DFT results

Q: What does r2SCAN meta-GGA give for Zr2Sb2O7 in Cc?
A: The unit-cell volume is 685.1 Å³ and the number of formula units Z is 4.

Q: What does SevenNet-l3i5 (machine-learned potential) give for Mg6CoNiAu4 in I4/mmm?
A: The unit-cell volume (24 atoms) is 404.5 Å³.

Q: What does DFT (PBEsol) give for intermetallic MnFe8 in No. 139?
A: The unit-cell volume is 194.3 Å³ and the number of formula units Z is 2.

Task: estimate the r²SCAN+U+rVV10 result for CuFeBr2Cl2 in No. 5.
Answer: unit-cell volume (Z = 2) 309.5 Å³

Q: What does DFT (PBEsol) give for palladium nickel silicide (Pd3Ni3Si2) in No. 47?
A: The unit-cell volume (Z = 1) is 97.67 Å³.

Q: What does r2SCAN meta-GGA give for intermetallic TiMoNiAl5 in No. 25?
A: The unit-cell volume (8 atoms) is 116.3 Å³ and the volume per atom is 14.54 Å³.

Task: estimate the r2SCAN meta-GGA result for wurtzite CdS in P63mc.
Answer: unit-cell volume 101.4 Å³ and number of formula units Z 2

Q: What does HSE06+D3 give for Au2Al2Se3S in No. 6?
A: The unit-cell volume is 202.7 Å³ and the number of atoms in the cell is 8.

Q: What does r2SCAN meta-GGA give for trisilicon tetranitride (Si3N4) in No. 164?
A: The unit-cell volume (7 atoms) is 68.04 Å³.

Task: estimate the r2SCAN meta-GGA result for RaOs2O6 in P4/m.
Answer: unit-cell volume (Z = 5) 589.0 Å³ and volume per atom 13.09 Å³

Q: What does r²SCAN+rVV10 give for calcium magnesium cadmium telluride (CaMgCdTe3) in No. 9?
A: The unit-cell volume is 886.1 Å³, the number of atoms in the cell is 24 and the volume per atom is 36.92 Å³.

Task: estimate the r2SCAN meta-GGA result for ScSe in P63/mmc.
Answer: unit-cell volume 82.60 Å³ and number of atoms in the cell 4

Task: estimate the DFT-LDA result for aluminum tantalum niobium oxide (Al2TaNbO8) in No. 8.
Answer: unit-cell volume 276.2 Å³, number of formula units Z 2 and volume per atom 11.51 Å³

Q: What does DFT (PBE) give for galena (lead sulphide)?
A: The unit-cell volume (8 atoms) is 216.3 Å³.

Task: estimate the DFT (PBEsol) result for strontium hafnium iron oxide (Sr2HfFeO6) in No. 225.
Answer: unit-cell volume (40 atoms) 476.6 Å³

Task: estimate the HSE06 hybrid DFT result for Na2Zn3(SeO3)4 in No. 15.
Answer: unit-cell volume 1247 Å³ and number of atoms in the cell 84

Task: estimate the HSE06 hybrid DFT result for Li4SrTeS2 in R-3m.
Answer: unit-cell volume (hexagonal axes) 503.8 Å³ and number of formula units Z 3

Q: What does r²SCANh give for yttrium platinum zirconium oxide (Y2PtZrO6) in No. 12?
A: The unit-cell volume (20 atoms) is 268.2 Å³ and the volume per atom is 13.41 Å³.

Task: estimate the PET-OMat-S (machine-learned potential) result for intermetallic RhPtCu6 in No. 187.
Answer: unit-cell volume (8 atoms) 101.5 Å³

Q: What does GFN1-xTB (tight binding) give for wurtzite GaAs in P63mc?
A: The unit-cell volume is 96.33 Å³ and the number of atoms in the cell is 4.

Task: estimate the SevenNet-l3i5 (machine-learned potential) result for Al6P2AsSb3 in No. 156.
Answer: unit-cell volume 308.3 Å³, number of formula units Z 1 and volume per atom 25.69 Å³

Q: What does PET-OMat-S (machine-learned potential) give for Ti3NiN in Cmcm?
A: The unit-cell volume is 257.3 Å³, the number of formula units Z is 4 and the volume per atom is 12.86 Å³.

Q: What does DFT-LDA give for TiMoN in I41md?
A: The unit-cell volume is 138.8 Å³ and the number of formula units Z is 4.

Task: estimate the HISS+SOC result for pyrite-type germanium oxide.
Answer: unit-cell volume 100.4 Å³ and number of atoms in the cell 12